PtCu (P-6m2)
functional: PET-OMAD-S (machine-learned potential)
volume: 13 Å³/atom

Cd$_{6}$Ti$_{6}$O$_{17}$(TeO$_{3}$) (P1)
functional: r2SCAN
volume: 12 Å³/atom

AlB2-type ZrB2 (P6/mmm), +1.6% uniaxial strain along [11-20]
functional: r2SCAN
density of states within about 0.2 eV of the Fermi level: 0.097 states/eV per atom
Drude plasma energy (mean over directions): 4.413 eV
resistivity times mean free path, ρλ (mean over directions): 23.78 10⁻¹⁶ Ω m²
energy relative to the unstrained cell: 4.374 meV/atom
uniaxial stress, positive in tension: 8.367 GPa

Ti$_{2}$P$_{3}$I$_{3}$ (Pm), using the Hf$_{2}$P$_{3}$I$_{3}$ cell parameters
functional: RPBE
calculated band gap: 0.0 eV

Ti$_{3}$HfCN$_{3}$ (P4mm)
functional: r2SCAN
formation energy: -1.7 eV/atom

TiRuIrIn (R$\bar{3}$m)
functional: r2SCAN
density: 12.23 g/cm³
cohesive energy: 5.74 eV/atom
states at Fermi level: 0.063 per eV per atom

AgCu4PdSn2 (R3m)
functional: PBEsol
calculated band gap: 0.0 eV

In$_{2}$GaAs$_{2}$Sb (100) surface (Imm2), film 8.6 angstroms in thickness
functional: PET-OMat-S+D3(BJ) (machine-learned potential)
surface energy: 0.6 J/m2